Q: What does r2SCAN give for orthorhombic CoLa2Y (space group Pnma)?
A: The resistivity–mean free path product along the worst axis is 41.2 ×10⁻¹⁶ Ω m².

Task: estimate the perturbation theory (r²SCAN) result for ZrIBr (space group Cm) (temperature: 900, bands: hse06, carriers: holes, doping: 19).
Answer: high-frequency dielectric constant used as input to AMSET 9.9

Task: estimate the r²SCAN+U shifted to the HSE06 gap result for monoclinic Fe2O8P2Sr (space group P21/c).
Answer: long-wavelength refractive index 1.72, ε_∞ 2.95, 589 nm refractive index 1.74, double refraction at long wavelengths 0.024, birefringence (λ = 589 nm) 0.026 and reciprocal dispersive power 53

Q: What does r²SCAN shifted to the HSE06 gap give for tetragonal GeIr2Li2SnZr2 (space group P-4m2)?
A: The calculated absorption onset relative to the band gap is 0.49 eV, the photon energy at which the direct absorption coefficient reaches 10 μm⁻¹ is 2.67 eV, the direct absorption coefficient at 589 nm is 0.00 per μm and the theoretical maximum power conversion efficiency of a 0.5 μm thick solar cell from direct absorption is 9.1 %.

Task: estimate the r²SCAN with spin–orbit coupling result for AuInTe2 (space group I-42m).
Answer: Seebeck coefficient S (undoped, DOS scattering, 900 K) -715 μV K⁻¹

Task: estimate the r2SCAN result for the cubic Bi7Pd8RhY8(110) surface (space group F-43m).
Answer: γ_surf 1.06 J/m²

Q: What does r2SCAN give for monoclinic IPr3S8Si2 (space group C2/c)?
A: The electron polaron coupling constant α is 2.34, the e⁻ polaron binding energy is 66 meV, the conduction-band polaron mass is 1.8 m_e, the hole Fröhlich coupling constant is 2.32, the hole polaron binding energy is 65 meV and the polaron effective mass m_p* (holes) is 1.7 m_e.

Task: estimate the isotropic Eliashberg theory in r²SCAN result for hexagonal Be15LiPd2 (space group P-6m2).
Answer: r2SCAN superconducting transition temperature from isotropic Eliashberg theory 0.0 K

Q: What does r2SCAN give for trigonal GeLaO6Te (space group P312)?
A: The convex hull distance ΔE_hull is 137 meV atom⁻¹, the E_coh per atom is 5.03 eV/atom, the volumetric mass density is 5.85 g/cm3 and the SOC-corrected formation energy is -2.011 eV/atom.

Q: What does PBEsol give for tetragonal AgOSeY (space group P4/nmm)?
A: The electron band mass is 0.20 m_e.

Task: estimate the r²SCAN+rVV10 result for orthorhombic SiS2 (100) with an orthorhombic FeAl3Si2 (110) overlayer (remark: this method failed a lab check: work of separation).
Answer: ideal work of separation 0.140 J/m²

Task: estimate the r²SCAN with HSE06 band edges result for a native F interstitial (F_{i}) in cubic strontium nitride fluoride (Sr2NF) (space group Fd-3m) (remark: further charges may be stable).
Answer: acceptor level (0/−) above E_v 0.68 eV and acceptor level (0/−) below E_c 1.77 eV

Task: estimate the r²SCAN with HSE06 band edges result for an Al dopant on a Sn site (Al_{Sn}) in rhombohedral zinc hexafluorostannate (ZnSnF6) (space group R-3) (Δμ at the growth limit of lowest defect ΔH_f) (remark: further charges may be stable).
Answer: charge-state -1 formation energy (E_F at the VB maximum) 3.62 eV

Task: estimate the HSE06 with spin–orbit coupling result for trigonal AgScTe2 (space group P-3m1).
Answer: undoped electrical conductivity over relaxation time along the a axis at room temperature 0.00013 ×10¹⁸ per Ω m s, undoped electrical conductivity over relaxation time along the a axis at 600 K 0.053 ×10¹⁸ per Ω m s, undoped electrical conductivity over relaxation time along the a axis at 900 K 0.50 ×10¹⁸ per Ω m s, intrinsic σ/τ along c at room temperature 3.5e-05 ×10¹⁸ per Ω m s, intrinsic σ/τ along c at 600 K 0.015 ×10¹⁸ per Ω m s and intrinsic σ/τ along c at 900 K 0.14 ×10¹⁸ per Ω m s

Q: What does r²SCAN+rVV10 give for monoclinic Bi2O2Sr2Te3 (space group C2/m)?
A: The highest phonon frequency ω_max is 532 cm-1, the maximum longitudinal phonon frequency at the Gamma point is 532 cm-1, the ⟨ω_ph⟩ is 153 cm-1, the Debye characteristic temperature from the first moment of the phonon spectrum is 294 K, the max. phononic bandgap width is 117 cm-1 and the ZPE is 28.5 meV atom⁻¹.

Q: What does HSE06 with spin–orbit coupling give for hexagonal PSbZr2 (space group P63/mmc)?
A: The Seebeck coefficient S (undoped, DOS scattering, 300 K) is -9 μV K⁻¹, the Seebeck coefficient S (undoped, DOS scattering, 600 K) is -15 μV K⁻¹ and the Seebeck coefficient S (undoped, DOS scattering, 900 K) is -21 μV K⁻¹.

Q: What does PBEsol give for Cu2CrInO4 (space group C2/m) (remark: not the ground state; doubtful)?
A: The reciprocal of the direction-averaged inverse hole effective mass is 8.973 m_e.

Q: What does r2SCAN give for tetragonal CaGe2MnRh (space group I-4m2)?
A: The orbital-resolved DOS at E_F for Ca 3d (eV⁻¹ per Ca atom) is 0.27, the orbital-resolved DOS at E_F for Mn 3d (eV⁻¹ per Mn atom) is 0.56, the orbital-resolved DOS at E_F for Rh 4d (eV⁻¹ per Rh atom) is 0.56, the orbital-resolved DOS at E_F for Ge 4s (eV⁻¹ per Ge atom) is 0.026 and the orbital-resolved DOS at E_F for Ge 4p (eV⁻¹ per Ge atom) is 0.33.

Task: estimate the r2SCAN result for orthorhombic CuPtY2 (space group Pmc21).
Answer: single-crystal elastic constant C44 28.5 GPa, single-crystal elastic constant C55 35.2 GPa and single-crystal elastic constant C66 37.7 GPa

Q: What does HSE06 give for monoclinic Ge4Si5Sn (space group C2) (remark: doubtful: it includes the strain energy of another functional's geometry)?
A: The enthalpy of formation is 0.04 eV/atom.

Q: What does r²SCAN+U give for the (001) surface of Sr2FeSbO6 (space group P21/c)?
A: The γ_surf is 1.30 J/m².

Task: estimate the r²SCAN shifted to the HSE06 gap result for orthorhombic FeRbS3Ti (space group Cmcm).
Answer: calculated absorption onset relative to the band gap 0.20 eV, photon energy at which the direct absorption coefficient reaches 10 μm⁻¹ 1.33 eV, direct absorption coefficient at 589 nm 50 per μm and theoretical maximum power conversion efficiency of a 0.5 μm thick solar cell from direct absorption 26.7 %

Q: What does r²SCAN+rVV10 with HSE06 band edges give for a tetragonal Zr3GeO8 (001)/HfO2 (001) (Pbca) stack?
A: The valence band discontinuity ΔE_v (positive if higher in the film) is -0.06 eV and the conduction band discontinuity ΔE_c (positive if higher in the film) is -0.35 eV.

Task: estimate the r²SCAN+U+rVV10 result for monoclinic B2F8V (space group C2/m).
Answer: convex hull distance ΔE_hull 37 meV atom⁻¹ and volumetric mass density 2.96 g/cm3